Computed values

TiSiO4 (space group I41md, #109)
functional: rigid-ion Morse (force field)
unit cell volume (24 atoms): 226.2 Å³

MnYB (space group P4/nmm, #129)
functional: DFT-r2SCAN
unit cell volume (6 atoms): 100.6 Å³

ordered In0.5Ga0.5P (space group Pmm2, #25)
functional: PBEsol+D3
unit cell volume: 72.44 Å³
number of atoms in the cell: 4

Am2CeP3 (space group Immm, #71)
functional: r2SCAN+rVV10
unit cell volume (Z = 2): 289.2 Å³
volume per atom: 24.10 Å³

YRu2GeP (space group I4mm)
functional: DFT-r2SCAN
unit cell volume: 165.6 Å³
number of atoms in the cell: 10
volume per atom: 16.56 Å³

UInTl2S4 (space group P2/m, #10)
functional: r2SCAN+rVV10
unit cell volume: 205.9 Å³
number of formula units Z: 1

Sb3S4 (space group P63/m)
functional: DFT-PBE
unit cell volume: 359.5 Å³
number of atoms in the cell: 14
volume per atom: 25.68 Å³

Ni8CuF24 (space group P1, #1)
functional: DFT-r2SCAN
unit cell volume: 367.3 Å³
number of formula units Z: 1